According to GGA-PBEsol, rhombohedral NaAsF6 (R-3) (remark: doubtful) has a volume of the unit cell (hexagonal axes, Z = 3) of 342.2 Å³.
At the r²SCAN level, NaAlSbH (P6_3mc) shows a volume of the unit cell of 178.6 Å³ and a number of atoms in the cell of 8.